First-principles data

ZrNb3N4 (P-6m2, hexagonal), at the lattice parameters of Hf3ZrN4
functional: DFT (PBEsol)
density of states within about 0.2 eV of the Fermi level: 0.348 states/eV per atom

ScRu (Pm-3m), on the lattice of ScAg
functional: r2SCAN meta-GGA
density of states within about 0.2 eV of the Fermi level: 1.087 states/eV per atom
mean Fermi velocity: 4.649 10⁵ m/s

RuMoWTa (F-43m, cubic)
functional: vdW-DF-cx
density of states within about 0.2 eV of the Fermi level: 0.777 states/eV per atom
mean Fermi velocity: 3.957 10⁵ m/s

RhGe, (100)-oriented slab, approximately 9 Å thick, with Si on the outermost Ge sites
functional: DFT (PBE)
density of states within about 0.2 eV of the Fermi level: 0.603 states/eV per atom

β-MgPd3 (Pm-3m)
functional: DFT (PBEsol)
density of states within about 0.2 eV of the Fermi level: 1.000 states/eV per atom
shear modulus (Hill average): 48.01 GPa
Young's modulus (Hill average): 130.3 GPa
elastic constant C11: 184.3 GPa
elastic constant C12: 135.7 GPa
elastic constant C44: 75.55 GPa

cubic perovskite VCaO3, 12 GPa
functional: DFT (PBE)
density of states within about 0.2 eV of the Fermi level: 0.296 states/eV per atom
spin polarisation near the Fermi level: 13.59 %

FeSb2, (001)-oriented slab, approximately 8 Å thick, with Ni on the outermost Fe sites
functional: r2SCAN meta-GGA
density of states within about 0.2 eV of the Fermi level: 0.702 states/eV per atom
spin polarisation near the Fermi level: -33.18 %
largest spin moment on one atom: 2.300 μB

rock-salt LaSe
functional: LDA (VWN)
density of states within about 0.2 eV of the Fermi level: 0.617 states/eV per atom
mean Fermi velocity: 6.599 10⁵ m/s
Drude plasma energy (mean over directions): 5.448 eV
resistivity times mean free path, ρλ (mean over directions): 11.74 10⁻¹⁶ Ω m²

InBNSb (R3m, rhombohedral)
functional: PBE+D3(BJ)
density of states within about 0.2 eV of the Fermi level: 0.136 states/eV per atom

alpha-Sn, (110) biaxial strain, ε = +0.8%
functional: DFT (PBEsol)
density of states within about 0.2 eV of the Fermi level: 0.076 states/eV per atom
shear modulus (Hill average): 21.79 GPa
Young's modulus (Hill average): 55.33 GPa
energy relative to the unstrained cell: 0.824 meV/atom
mean in-plane stress, positive in tension: 0.593 GPa
Poisson's ratio (Hill average): 0.270
experimental value: unstrained Sn (I41/amd): Young's modulus 55 GPa (298 K); unstrained Sn (beta (white tin), I41/amd): Poisson's ratio 0.33; unstrained Sn (tetragonal, I41/amd): shear modulus 18 GPa (298 K)

B11 CuTi, (001) biaxial strain, ε = +2%
functional: DFT-LDA
density of states within about 0.2 eV of the Fermi level: 0.615 states/eV per atom
mean Fermi velocity: 3.778 10⁵ m/s

WB (P-6m2, hexagonal)
functional: DFT (PBE)
density of states within about 0.2 eV of the Fermi level: 0.848 states/eV per atom
mean Fermi velocity: 4.262 10⁵ m/s

Na (Im-3m, cubic)
functional: MS2
density of states within about 0.2 eV of the Fermi level: 0.471 states/eV per atom
mean Fermi velocity: 10.58 10⁵ m/s

YGa2 (P6/mmm)
functional: DFT (PBEsol)
density of states within about 0.2 eV of the Fermi level: 0.411 states/eV per atom
mean Fermi velocity: 6.397 10⁵ m/s
Drude plasma energy (mean over directions): 4.879 eV
Drude plasma energy (in the basal plane): 5.159 eV
Drude plasma energy (along c): 4.265 eV
resistivity times mean free path, ρλ (mean over directions): 14.40 10⁻¹⁶ Ω m²

Hf2TiNbN4 (I-4m2)
functional: vdW-DF2
density of states within about 0.2 eV of the Fermi level: 0.439 states/eV per atom

AlB2-type ScB2 (P6/mmm), +2.25% shear strain between [11-20] and [1-100]
functional: WC
density of states within about 0.2 eV of the Fermi level: 0.307 states/eV per atom
mean Fermi velocity: 6.022 10⁵ m/s

ZrP2 (Pnma, orthorhombic), (010) facet, 7.0 Å thick film
functional: DFT (PBE)
remark: doubtful
density of states within about 0.2 eV of the Fermi level: 0.275 states/eV per atom

SnPt2Y (Fm-3m, cubic)
functional: DFT (PBEsol)
density of states within about 0.2 eV of the Fermi level: 0.499 states/eV per atom
mean Fermi velocity: 7.401 10⁵ m/s

CsCl-type ZnLa
functional: rSCAN
density of states within about 0.2 eV of the Fermi level: 1.008 states/eV per atom
mean Fermi velocity: 4.062 10⁵ m/s

MoNbGe4 (P4/mmm, tetragonal)
functional: DFT (PBE)
density of states within about 0.2 eV of the Fermi level: 0.341 states/eV per atom

AlIn2As3 (P-3m1, trigonal)
functional: WC+SOC
density of states within about 0.2 eV of the Fermi level: 0.497 states/eV per atom

B20 AlPd
functional: LDA (VWN)
density of states within about 0.2 eV of the Fermi level: 0.240 states/eV per atom

L12 AlZr3, 6 GPa
functional: DFT-LDA
density of states within about 0.2 eV of the Fermi level: 0.659 states/eV per atom
mean Fermi velocity: 3.857 10⁵ m/s

Al3Ti (I4/mmm, tetragonal), at the lattice parameters of VAl3
functional: PW91
density of states within about 0.2 eV of the Fermi level: 0.429 states/eV per atom
mean Fermi velocity: 4.557 10⁵ m/s

RhCuAl2 (Fm-3m)
functional: DFT (PBEsol)
density of states within about 0.2 eV of the Fermi level: 0.350 states/eV per atom
mean Fermi velocity: 8.516 10⁵ m/s
shear modulus (Hill average): 54.96 GPa
Young's modulus (Hill average): 148.9 GPa
elastic constant C11: 197.5 GPa
elastic constant C12: 157.4 GPa

ZrHf4N5 (Immm, orthorhombic), (010) facet, 6.8 Å thick film
functional: DFT (PBEsol)
density of states within about 0.2 eV of the Fermi level: 0.353 states/eV per atom

NbWC (Pmn21), on the lattice of VWC
functional: DFT (PBEsol)
density of states within about 0.2 eV of the Fermi level: 0.375 states/eV per atom
Drude plasma energy (mean over directions): 5.746 eV
resistivity times mean free path, ρλ (mean over directions): 9.835 10⁻¹⁶ Ω m²

FeBr2, two-dimensional (2D) nanosheet, bilayer, 180° twist, Br above subsurface Br
functional: rev-vdW-DF2
density of states within about 0.2 eV of the Fermi level: 0.951 states/eV per atom
spin polarisation near the Fermi level: -100 %
largest spin moment on one atom: 3.452 μB

SnAg2Cu (Fm-3m, cubic)
functional: WC
density of states within about 0.2 eV of the Fermi level: 0.214 states/eV per atom
mean Fermi velocity: 11.95 10⁵ m/s

Ti2ZrHfN4 (I-4m2, tetragonal)
functional: DFT (PBE)
density of states within about 0.2 eV of the Fermi level: 0.394 states/eV per atom

rock-salt ScS, 2 GPa
functional: DFT (PBEsol)
density of states within about 0.2 eV of the Fermi level: 0.491 states/eV per atom
mean Fermi velocity: 7.699 10⁵ m/s
Drude plasma energy (mean over directions): 6.904 eV
resistivity times mean free path, ρλ (mean over directions): 8.362 10⁻¹⁶ Ω m²

LiYGe (P63mc, hexagonal)
functional: DFT (PBE)
density of states within about 0.2 eV of the Fermi level: 0.186 states/eV per atom